DFT results

According to r²SCAN+rVV10, MgZn2Se2Te in Cm has a unit cell volume (Z = 2) of 307.4 Å³ and a volume per atom of 25.62 Å³.

According to r²SCAN+U, AlWO4 in P-1 has a unit cell volume of 118.0 Å³ and a number of atoms in the cell of 12.

According to r²SCAN, HfAu8 in I4/mmm has a unit cell volume of 322.2 Å³, a number of atoms in the cell of 18 and a volume per atom of 17.90 Å³.

At the GGA-PBEsol level, LaGa6Pd intermetallic in P4/mmm shows a unit cell volume (Z = 1) of 148.6 Å³ and a volume per atom of 18.58 Å³.

At the r²SCAN+rVV10 level, ScInS3 in Cmc21 shows a unit cell volume of 465.8 Å³, a number of formula units Z of 4 and a volume per atom of 23.29 Å³.

At the r²SCAN level, AgGeSbSe3 in P31 shows a unit cell volume (Z = 3) of 461.7 Å³ and a volume per atom of 25.65 Å³.

At the r²SCAN level, GdCu11AlNb3O16 in P1 shows a unit cell volume of 401.6 Å³, a number of formula units Z of 1 and a volume per atom of 12.55 Å³.

At the GGA-PBEsol level, NiCuAl4 intermetallic in Cmmm shows a unit cell volume (Z = 2) of 184.9 Å³.